Computed values

r2SCAN+U run on Cr1 Ir1 O6 Y1 (P-31c, no. 163), 300 K finished: single-grain lattice thermal conductivity κ_l (a axis, 100 nm grain) = 5.4 W/(m K), grain-interior phonon thermal conductivity parallel to b at 100 nm grain size = 5.4 W/(m K), κ_L along c in a single 100 nm grain = 4.4 W/(m K)